Crystal & Symmetry & Case & Method & Remark & Result \\
\hline
triclinic Tl$_{2}$SiS$_{3}$ & P$\bar{1}$ & H$_\text{i}$ & DD-RSH-CAM & - & (+/-) defect level above the top of the valence band 1.69 eV; (+/-) defect level below the bottom of the conduction band 1.23 eV \\
tetragonal HfCo$_{4}$Ge$_{2}$ & P4$_{2}$/mnm & - & r²SCAN & - & E$_{form}$ -0.2 eV atom⁻¹ \\
orthorhombic Pt$_{7}$Ag$_{5}$ & Pmm2 & - & r²SCAN & - & average volume per atom 16 Å^3/atom \\
NASICON-type AgTi$_{2}$(PO$_{4}$)$_{3}$ & - & - & r²SCAN & - & temperature derivative of thermal pressure in the a direction at room temperature -0.76 MPa/K; ∂P$_{b}$/∂T at constant strain at room temperature -0.76 MPa/K; c-axis thermal pressure coefficient at room temperature 1.2 MPa/K \\
gillespite-type CaCrSi$_{4}$O$_{10}$ & - & 300 K & r2SCAN+U & - & 100 × F$_{cubic}$/F$_{harmonic}$ at classical thermal displacements 14 \\
orthorhombic SiSeS & Cmmm & Fe$_\text{Si}$, at the defect's most favorable μ limit & r2SCAN+rVV10 with HSE06 band edges & further charges may be stable & energy of formation for net charge +2 with the electron chemical potential at the VBM 1.75 eV; energy of formation for net charge +1 with the electron chemical potential at the VBM 1.21 eV; energy of formation for net charge 0 with the electron chemical potential at the VBM 1.30 eV; energy of formation for net charge -1 with the electron chemical potential at the VBM 2.37 eV; energy of formation for net charge -2 with the electron chemical potential at the VBM 5.34 eV \\
monoclinic Mg$_{4}$Zn$_{3}$Ga$_{4}$ & P2/m & - & r²SCAN & - & shear modulus μ 18.3 GPa; Young modulus 49.7 GPa; Poisson ratio 0.36; crystal density 4.86 g/cm^3; bulk modulus B 52.3 GPa; universal anisotropy 1.5 \\
tetragonal Y$_{4}$NiB$_{14}$ & P4/mnc & - & r²SCAN & - & mean Y Bader volume 13.2 Å^3; mean Ni Bader volume 10.6 Å^3; mean B Bader volume 9.5 Å^3 \\
tetragonal V$_{6}$Ga$_{2}$N & I4/mmm & - & r²SCAN & - & resistivity × MFP, worst axis 26.6 ×10⁻¹⁶ Ω m² \\
hexagonal LaCu$_{2}$Si$_{3}$ & P6/mmm & - & GGA-PBEsol & - & elastic modulus C$_{33}$ 229.8 GPa; elastic modulus C$_{44}$ 52.39 GPa; Poisson's ratio (Hill) 0.318; polycrystalline longitudinal sound velocity 5.424 km s⁻¹; transverse elastic wave velocity in the polycrystal 2.800 km s⁻¹; Debye temperature Θ$_{D}$ from the average sound velocity 372.2 K \\
orthorhombic BaCaAuSi$_{3}$ & Fmmm & - & r²SCAN & - & resistivity × MFP, worst axis 157 ×10⁻¹⁶ Ω m² \\
lithium nitrate & R-3c, No. 167 & electrons as charge carriers & r2SCAN + SOC & - & thermoelectric power (TEP) at 600 K with doping of 1e+18 per cubic centimetre -792 μV K⁻¹; thermoelectric power (TEP) at 600 K with doping of 1e+19 per cubic centimetre -594 μV K⁻¹; thermoelectric power (TEP) at 600 K with doping of 1e+20 per cubic centimetre -396 μV K⁻¹; thermoelectric power (TEP) at 600 K with doping of 1e+21 per cubic centimetre -200 μV K⁻¹ \\
orthorhombic V$_{3}$CP(100) surface & Cmcm & V$_{3}$CP-terminated, with V$_{3}$CP beneath & r²SCAN & - & γ$_{surf}$ 2.9 J/m^2 \\
orthorhombic Rb$_{2}$Cu$_{2}$SSe & Amm2 & using the Cs$_{2}$Cu$_{2}$SSe cell parameters & r2SCAN+D3(BJ)-ATM & - & lowest Γ-point phonon frequency excluding acoustic modes (imaginary reported as negative) 31.64 cm⁻¹; mean high-frequency relative permittivity 3.791; direction-averaged n(0) 1.947 \\
Ca2Pt3Sb & R-3m & - & r²SCAN & - & calculated band gap 0.0 eV \\
monoclinic Sc$_{2}$Te$_{3}$ & P2$_{1}$/m & - & HSE06 + SOC & - & undoped conductivity-to-relaxation-time ratio in the third most conductive principal direction at room temperature 2.9e-05 ×10¹⁸ per Ω m s; undoped conductivity-to-relaxation-time ratio in the third most conductive principal direction at 600 K 0.023 ×10¹⁸ per Ω m s; undoped conductivity-to-relaxation-time ratio in the third most conductive principal direction at 900 K 0.26 ×10¹⁸ per Ω m s \\